With r2SCAN+rVV10, we obtain for Au1 Bi1 Sr1 in P6_3/mmc, hexagonal an absorption cross section per unit volume of a small sphere in water from 400 to 700 nm of 14 μm²/μm³ and an absorption cross section per unit volume of a small sphere in water from 700 to 1350 nm of 2.1 μm²/μm³.

With DFT-r2SCAN, we obtain for Nb5 Ru6 Sb1 in Immm, orthorhombic an absorption cross section per unit volume of a small sphere in water from 400 to 700 nm of 7.0 μm²/μm³ and an absorption cross section per unit volume of a small sphere in water from 700 to 1350 nm of 2.8 μm²/μm³.

With DFT-r2SCAN, we obtain for Ag1 Al1 Sc1 Y1 in F-43m, cubic an absorption cross section per unit volume of a small sphere in water from 400 to 700 nm of 19 μm²/μm³ and an absorption cross section per unit volume of a small sphere in water from 700 to 1350 nm of 6.7 μm²/μm³.

With DFT-r2SCAN, we obtain for Lu3Ni8Al in P63/mmc an absorption cross section per unit volume of a small sphere in water from 400 to 700 nm of 17 μm²/μm³ and an absorption cross section per unit volume of a small sphere in water from 700 to 1350 nm of 4.4 μm²/μm³.